First-principles data

Calculations on a neutral Te vacancy in ScGeTe4 in Cmc21 with r²SCAN+D4 yield a change of the net moment by a vacancy of 0.00 μB.